{"formula": "CrTa2O5N", "sg": "Pmn21, no. 31", "xc": "r2SCAN+U", "bulk-to-shear modulus ratio": 2.09, "longitudinal sound velocity [km s⁻¹]": 6.85, "transverse speed of sound [km s⁻¹]": 3.70, "mean acoustic wave velocity [km s⁻¹]": 4.13, "Debye temperature [K]": 549, "minimum lattice thermal conductivity [W/mK]": 1.6}
{"formula": "MnPtAl", "sg": "P63/mmc, no. 194", "xc": "r2SCAN, harmonic", "minimum optical phonon frequency at q = 0 (r2SCAN, imaginary given as negative) [cm⁻¹]": 74, "highest Γ-point phonon frequency without LO-TO splitting (r2SCAN) [cm⁻¹]": 340, "lowest wavenumber of the cell-doubling phonons calculated with r2SCAN (negative if imaginary) [cm⁻¹]": 48, "r2SCAN most negative phonon frequency (0 if no imaginary modes) [cm⁻¹]": 0, "phonon cutoff frequency from r2SCAN [cm⁻¹]": 354, "mean phonon wavenumber at the r²SCAN level [cm⁻¹]": 183}
{"formula": "Sc3Sb2Te", "sg": "P-3m1, no. 164", "xc": "HSE06", "cell volume per atom [Å3/atom]": 25.2}
{"formula": "Sr4Se3S", "sg": "P4/mmm", "case": "N on Se's site, site 2g at 0 0 0.25, in the growth that favours it most", "xc": "r2SCAN+rVV10 with HSE06 band edges", "E_form at the VBM (q = +1) [eV]": 1.19, "E_form at the VBM (q = 0) [eV]": 1.58, "E_form at the VBM (q = -1) [eV]": 3.04}
{"formula": "Sc4GeSeS2", "sg": "P2/m, no. 10", "xc": "r2SCAN", "ρλ along the worst axis [×10⁻¹⁶ Ω m²]": 21.7}
{"formula": "CaCu9Al4", "sg": "I4/mcm", "xc": "r2SCAN", "main component Vzz of the EFG tensor at Ca [×10²¹ V/m²]": -0.14, "η of the EFG at Ca": 0.00, "absolute value of eQV_zz/h at the calcium nucleus [MHz]": 0.139, "position of the highest-frequency peak in the calcium NQR spectrum [MHz]": 0.030, "main component Vzz of the EFG tensor at Al [×10²¹ V/m²]": -1.51, "η of the EFG at Al": 0.16}
{"formula": "tetragonal BaWO4(001) with a fcc Al(100) overlayer", "xc": "r2SCAN+rVV10", "remark": "this method failed a lab check: work of separation", "ideal work of separation [J/m^2]": 0.544}
{"formula": "NaTaSe2", "sg": "P63/mmc", "case": "temperature: 300", "xc": "r2SCAN", "r2SCAN Boltzmann-transport lattice thermal conductivity κl along the best-conducting direction at 300 K [W/mK]": 10.95, "isotropic average of the lattice thermal conductivity tensor at 300 K without isotopic disorder (phonon Boltzmann equation, r2SCAN meta-GGA) [W/mK]": 8.59, "proportion of heat-carrying phonon scattering due to four-phonon interactions in an r2SCAN BTE calculation at 300 K [%]": 6.3, "cutoff MFP giving half of the total lattice thermal conductivity at 300 K by the BTE with the r2SCAN meta-GGA [nm]": 32.7, "r2SCAN-BTE κl ∥ a at 300 K [W/mK]": 10.95, "lattice thermal conductivity along the b axis at 300 K (BTE, r2SCAN) [W/mK]": 10.95}